{"compound": "Si–O glass (33.3 at.% Si and 66.7 at.% O)", "system": "boron substitutional on silicon (B_Si), mean over sites", "method": "HSE06", "remark": "this method failed its lab check; a learned potential made the glass; HSE06 spreads holes too much in silica", "transition level above valence band (0/-1) [eV]": 2.50, "transition level below conduction band (0/-1) [eV]": 4.99}
{"compound": "CaV2O6", "space_group": "C2/m", "system": "nitrogen substitutional on oxygen (N_O), site 4i at 0.25 0 0.4", "method": "HSE06", "remark": "further charges may be stable", "transition level above valence band (+3/+2) [eV]": 1.25, "transition level below conduction band (+3/+2) [eV]": 3.26, "transition level above valence band (+2/+1) [eV]": 1.46, "transition level below conduction band (+2/+1) [eV]": 3.04, "transition level above valence band (+1/0) [eV]": 1.52, "transition level below conduction band (+1/0) [eV]": 2.99}
{"compound": "Sr3(BO3)P", "space_group": "P63/mmc", "system": "oxygen vacancy defect (v_O)", "method": "HSE06", "transition level above valence band (+2/+1) [eV]": 0.61, "transition level below conduction band (+2/+1) [eV]": 2.30, "transition level above valence band (+1/0) [eV]": 1.06, "transition level below conduction band (+1/0) [eV]": 1.85}
{"compound": "KNaS", "space_group": "Pnma", "system": "phosphorus substitutional on sulfur (P_S)", "method": "HSE06", "remark": "further charges may be stable", "transition level above valence band (+3/0) [eV]": 0.68, "transition level below conduction band (+3/0) [eV]": 2.94, "transition level above valence band (0/-1) [eV]": 2.05, "transition level below conduction band (0/-1) [eV]": 1.56}
{"compound": "ordered Sn0.5Ge0.5O2", "space_group": "I41md", "system": "Ho substitutional on Sn", "method": "r²SCAN with HSE06 band edges", "remark": "further charges may be stable; 4f levels left out", "transition level above valence band (0/-1) [eV]": 0.84, "transition level below conduction band (0/-1) [eV]": 2.22}
{"compound": "Na2HgO2", "space_group": "I4/mmm", "system": "lanthanum substitutional on mercury (La_Hg)", "method": "DD-RSH-CAM", "remark": "further charges may be stable", "transition level above valence band (+1/0) [eV]": 3.43, "transition level below conduction band (+1/0) [eV]": 1.17, "transition level above valence band (0/-1) [eV]": 3.99, "transition level below conduction band (0/-1) [eV]": 0.61}
{"compound": "HfSiO4", "space_group": "I41/amd", "system": "Al on Si's site next to N on O's site", "method": "r2SCAN", "remark": "Al_Si–N_O(+6) has rearranged away from the named sites; Al_Si–N_O(+6) may not be converged; Al_Si–N_O(+4) has rearranged away from the named sites", "transition level above valence band (+6/+4) [eV]": -0.48}
{"compound": "Bi4SnS7", "space_group": "P-3m1", "system": "bismuth vacancy defect (v_Bi), site 2d at 1/3 2/3 0.16", "method": "r²SCAN+rVV10 with HSE06 band edges", "remark": "further charges may be stable", "transition level above valence band (+2/+1) [eV]": 0.31, "transition level below conduction band (+2/+1) [eV]": 0.77, "transition level above valence band (+1/-3) [eV]": 0.41, "transition level below conduction band (+1/-3) [eV]": 0.66}
{"compound": "LiZn(CO3)(OH)", "space_group": "Pmn21", "system": "erbium substitutional on lithium (Er_Li)", "method": "r²SCAN with HSE06 band edges", "remark": "further charges may be stable; 4f levels left out", "transition level above valence band (+2/+1) [eV]": 4.18, "transition level below conduction band (+2/+1) [eV]": 1.74, "transition level above valence band (+1/0) [eV]": 4.28, "transition level below conduction band (+1/0) [eV]": 1.64}
{"compound": "Ag2GaBO4", "space_group": "I-4", "system": "Ga on Ag's site, site 2a at 0 0 0", "method": "HSE06", "remark": "further charges may be stable", "transition level above valence band (+2/+1) [eV]": 1.93, "transition level below conduction band (+2/+1) [eV]": 0.14, "transition level below conduction band (+1/0) [eV]": 0.04}
{"compound": "ZnIn2SnP4", "space_group": "I-42m", "system": "Sn on In's site", "method": "HSE06", "transition level above valence band (+1/0) [eV]": 1.46, "transition level below conduction band (+1/0) [eV]": 0.00}
{"compound": "CaO2", "space_group": "C2/c", "system": "calcium vacancy defect (v_Ca)", "method": "r²SCAN with HSE06 band edges", "remark": "further charges may be stable", "transition level above valence band (+1/0) [eV]": 0.63, "transition level below conduction band (+1/0) [eV]": 4.54, "transition level above valence band (0/-1) [eV]": 1.18, "transition level below conduction band (0/-1) [eV]": 3.99, "transition level above valence band (-1/-2) [eV]": 1.52, "transition level below conduction band (-1/-2) [eV]": 3.65}